First-principles data

C₇H₃F₂N (space group P2₁/m, #11); r2SCAN+D3(BJ); unit cell volume (Z = 2): 293.4 Å³
Ir4Al3Si (space group Im-3m); r2SCAN; volume of the unit cell: 213.4 Å³; number of formula units Z: 2; volume per atom: 13.34 Å³